DFT results

- CrSiF6 (space group P-1), for T = 600 K: r2SCAN+U lattice contribution to the thermal conductivity along a within one grain of size 100 nm 2.0 W/(m·K), κL along b in a single 100 nm grain 1.7 W/(m·K), intragranular κ_lat along the c axis (grain size 100 nm) 2.6 W/(m·K)
- β-MnTe2O5, for T = 300 K: r2SCAN+U lattice contribution to the thermal conductivity along a within one grain of size 100 nm 1.7 W/(m·K), κL along b in a single 100 nm grain 1.3 W/(m·K), intragranular κ_lat along the c axis (grain size 100 nm) 1.5 W/(m·K)
- CrAlZnS4 (space group Imma), for T = 600 K: r2SCAN meta-GGA lattice contribution to the thermal conductivity along a within one grain of size 100 nm 4.1 W/(m·K), κL along b in a single 100 nm grain 4.4 W/(m·K), intragranular κ_lat along the c axis (grain size 100 nm) 4.0 W/(m·K)
- Mn3Mg2O8 (space group C2/m), for T = 600 K: r2SCAN+U lattice contribution to the thermal conductivity along a within one grain of size 100 nm 4.5 W/(m·K), κL along b in a single 100 nm grain 7.1 W/(m·K), intragranular κ_lat along the c axis (grain size 100 nm) 7.8 W/(m·K)
- double perovskite TaScSr2O6 (space group P21/c), for T = 600 K: r2SCAN meta-GGA lattice contribution to the thermal conductivity along a within one grain of size 100 nm 1.8 W/(m·K), κL along b in a single 100 nm grain 1.9 W/(m·K), intragranular κ_lat along the c axis (grain size 100 nm) 1.8 W/(m·K)
- Mg5ZnO6 (space group C2/m), at 600 K: r2SCAN meta-GGA lattice contribution to the thermal conductivity along a within one grain of size 100 nm 6.5 W/(m·K), κL along b in a single 100 nm grain 5.8 W/(m·K), intragranular κ_lat along the c axis (grain size 100 nm) 6.3 W/(m·K)
- V3Si2O8 (space group Pc), for T = 600 K: r2SCAN+U lattice contribution to the thermal conductivity along a within one grain of size 100 nm 5.0 W/(m·K), κL along b in a single 100 nm grain 5.0 W/(m·K), intragranular κ_lat along the c axis (grain size 100 nm) 5.2 W/(m·K)
- Tb2S3 (space group Pnma), at 600 K: r2SCAN meta-GGA lattice contribution to the thermal conductivity along a within one grain of size 100 nm 0.99 W/(m·K), κL along b in a single 100 nm grain 1.7 W/(m·K), intragranular κ_lat along the c axis (grain size 100 nm) 0.86 W/(m·K)